crystal & symmetry & functional & CIELAB lightness L* & CIELAB a* & colour coordinate b* & C*ab \\
\hline
Heusler DyPd2In & - & DFT (r2SCAN) & 75 & 8 & 35 & 36 \\
MgPd5S & P4/mmm, no. 123 & DFT (r2SCAN) & 82 & 3 & 6 & 7 \\
Ti2Fe3Ge & P63/mmc & DFT (r2SCAN) & 80 & 0.00 & 3 & 3 \\
CaPd4Au8 & I4/mmm & DFT (r2SCAN) & 77 & 0.00 & 2 & 2 \\